## intermetallic La2Ag6Ga3 (P-62m, hexagonal)
r²SCAN results
density of electronic states at ε_F: 0.41 per eV per atom

## Cu10Sn3 (P63/m)
r²SCAN results
density of electronic states at ε_F: 0.22 per eV per atom

## Nb6Si5 (Ibam)
r²SCAN results
density of electronic states at ε_F: 0.51 per eV per atom

## Ba3CaMg4 (P4/mmm)
r²SCAN results
density of electronic states at ε_F: 0.79 per eV per atom

## intermetallic ZrPdZn (Cmcm, orthorhombic)
r²SCAN results
density of electronic states at ε_F: 0.58 per eV per atom

## La3Rh7Ge2 (R-3m)
r²SCAN results
density of electronic states at ε_F: 0.84 per eV per atom

## intermetallic Ni6Cu3Zn (Cm, monoclinic)
r²SCAN results
density of electronic states at ε_F: 0.82 per eV per atom

## intermetallic La4MgAg5 (P4/mmm, tetragonal)
r²SCAN results
density of electronic states at ε_F: 0.87 per eV per atom